First-principles data

1. NbPt5Zn4 in P4/mmm: r²SCAN E_hull 9 meV atom⁻¹, E_coh per atom 4.72 eV per atom, density of states at the Fermi level 0.30 per eV per atom, unrenormalized Sommerfeld coefficient γ_0 7.2 mJ/(mol K²), ρ 15.16 g/cc, ΔH_f (incl. SOC) -0.624 eV per atom
2. RhGaAl4 in I41/amd: r²SCAN E_hull 21 meV atom⁻¹, E_coh per atom 4.22 eV per atom, density of states at the Fermi level 0.30 per eV per atom, unrenormalized Sommerfeld coefficient γ_0 4.20 mJ/(mol K²), ρ 4.48 g/cc
3. Ba3Bi2(PO4)4 in C2/c: r²SCAN C_V at 50 K 123 J/(mol K), C_V at 100 K 235 J/(mol K), C_V at 200 K 360 J/(mol K), C_V at 298 K 438 J/(mol K), C_V at 600 K 550 J/(mol K), C_V at 1000 K 595 J/(mol K)
4. iron (Fe), (0001) thin film, thickness ≈ 8 Å: PBEsol+DMFT electronic specific heat coefficient C_el/T 6.850 mJ/(mol K²)
5. YCoGe3 in Cmmm: r²SCAN E_hull 0.0 meV atom⁻¹, E_coh per atom 4.60 eV per atom, density of states at the Fermi level 0.51 per eV per atom, unrenormalized Sommerfeld coefficient γ_0 5.95 mJ/(mol K²), ρ 6.80 g/cc
6. Mg5Te4Se in P3m1: r2SCAN+rVV10 S_vib(50 K) 66 J/(mol K), S_vib(100 K) 151 J/(mol K), S_vib(200 K) 282 J/(mol K), S_vib(298 K) 372 J/(mol K), S_vib(600 K) 540 J/(mol K), S_vib(1000 K) 666 J/(mol K)
7. Y4CoNi3 in Pmm2: r²SCAN E_hull 28 meV atom⁻¹, E_coh per atom 4.68 eV per atom, density of states at the Fermi level 0.72 per eV per atom, unrenormalized Sommerfeld coefficient γ_0 13.52 mJ/(mol K²), ρ 6.01 g/cc
8. Ni15AlSi4 in P4/mmm: r²SCAN E_hull 0.0 meV atom⁻¹, E_coh per atom 5.04 eV per atom, density of states at the Fermi level 0.54 per eV per atom, unrenormalized Sommerfeld coefficient γ_0 25.2 mJ/(mol K²), ρ 8.06 g/cc
9. Ba2Ir3PdSn4 in P-4m2: r²SCAN E_hull 20 meV atom⁻¹, E_coh per atom 4.80 eV per atom, density of states at the Fermi level 0.67 per eV per atom, unrenormalized Sommerfeld coefficient γ_0 15.7 mJ/(mol K²), ρ 10.06 g/cc, ΔH_f (incl. SOC) -0.534 eV per atom
10. La2Rh7 in P63/mmc: r²SCAN E_hull 9 meV atom⁻¹, E_coh per atom 5.59 eV per atom, density of states at the Fermi level 0.96 per eV per atom, unrenormalized Sommerfeld coefficient γ_0 20.34 mJ/(mol K²), ρ 10.34 g/cc
11. MnIr3 in Pm-3m: r²SCAN E_hull 29 meV atom⁻¹, E_coh per atom 6.37 eV per atom, density of states at the Fermi level 0.95 per eV per atom, unrenormalized Sommerfeld coefficient γ_0 8.96 mJ/(mol K²), ρ 18.83 g/cc, ΔH_f (incl. SOC) -0.235 eV per atom
12. Co7Pt in P-6m2: PBEsol+DMFT electronic specific heat coefficient C_el/T 133.28 mJ/(mol K²)
13. MnCoGa in I4mm: r2SCAN, harmonic, at constant volume harmonic heat capacity at 298 K by r2SCAN 69.3 J/(mol K)
14. β-hafnium nitride bromide (HfNBr) in R-3m: r2SCAN+rVV10 S_vib(50 K) 7.2 J/(mol K), S_vib(100 K) 26.1 J/(mol K), S_vib(200 K) 57.3 J/(mol K), S_vib(298 K) 80.1 J/(mol K), S_vib(600 K) 126.9 J/(mol K), S_vib(1000 K) 163.5 J/(mol K)
15. Ba2LaIn4B4N4 in P-6m2: PBEsol, quasi-harmonic to first order, at constant pressure, with the electrons' part, if any isobaric heat capacity C_p at 300 K (PBEsol) 267 J/(mol K)
16. RbOs3O9 in P6/mmm: r²SCAN E_hull 0.0 meV atom⁻¹, E_coh per atom 5.17 eV per atom, density of states at the Fermi level 0.37 per eV per atom, unrenormalized Sommerfeld coefficient γ_0 11.2 mJ/(mol K²), ρ 7.75 g/cc, ΔH_f (incl. SOC) -1.281 eV per atom
17. MgTiIrIn in F-43m: r²SCAN lowest Γ-point phonon frequency excluding acoustic modes (imaginary reported as negative) 140.6 cm⁻¹, direction-averaged CLTE at 300 K 10.65 ppm/°C, mode-averaged Grüneisen parameter at T = 300 K 2.054, heat capacity at 300 K under constant pressure 93.96 J/(mol K), entropy at 298.15 K 128.20 J/(mol K)
18. CuPt-ordered In2SbAs: r2SCAN+rVV10, harmonic, at constant volume harmonic heat capacity at 298 K by r2SCAN 96.0 J/(mol K)
19. Rb3ThPu2S6 in C2/m: r2SCAN+rVV10 E_hull 13 meV atom⁻¹, E_coh per atom 4.87 eV per atom, density of states at the Fermi level 0.64 per eV per atom, unrenormalized Sommerfeld coefficient γ_0 18.2 mJ/(mol K²), ρ 5.61 g/cc, ΔH_f (incl. SOC) -1.955 eV per atom
20. MnPdZn2 in Fm-3m: r²SCAN E_hull 5 meV atom⁻¹, E_coh per atom 2.92 eV per atom, density of states at the Fermi level 0.32 per eV per atom, unrenormalized Sommerfeld coefficient γ_0 2.96 mJ/(mol K²), ρ 8.65 g/cc
21. InB4P4Sb in I-4: PBEsol lowest Γ-point phonon frequency excluding acoustic modes (imaginary reported as negative) 133.4 cm⁻¹, average electronic part of the relative permittivity 12.15, direction-averaged CLTE at 300 K 3.838 ppm/°C, mode-averaged Grüneisen parameter at T = 300 K 0.733, heat capacity at 300 K under constant pressure 178.0 J/(mol K), entropy at 298.15 K 166.6 J/(mol K)
22. Sr3SiO in Pnma: r2SCAN+rVV10 C_V at 50 K 40.5 J/(mol K), C_V at 100 K 79.5 J/(mol K), C_V at 200 K 108.0 J/(mol K), C_V at 298 K 116.5 J/(mol K), C_V at 600 K 122.5 J/(mol K), C_V at 1000 K 124.0 J/(mol K)
23. CaRu2P2 in I4/mmm: PBEsol direction-averaged CLTE at 300 K 10.76 ppm/°C, mode-averaged Grüneisen parameter at T = 300 K 1.556, heat capacity at 300 K under constant pressure 112.25 J/(mol K), entropy at 298.15 K 121.90 J/(mol K)
24. CrB-type VB in Cmcm, +2.4% biaxial strain in the (100) plane: PBEsol+DMFT electronic specific heat coefficient C_el/T 1.838 mJ/(mol K²)